First-principles data

Q: What does r2SCAN give for YCu₄Al₂ (I4/mmm)?
A: The r²SCAN adhesion energy per unit area on aluminum (111) is 2.65 J m⁻².

Q: What does r2SCAN give for C49 hafnium disilicide (Cmcm)?
A: The r²SCAN adhesion energy per unit area on aluminum (111) is 1.55 J m⁻², the γ_int with Al(111) (r2SCAN) is 0.82 J m⁻² and the ratio of work of adhesion to work of cohesion for the interface with Al(111) (DFT-r2SCAN) is 0.82.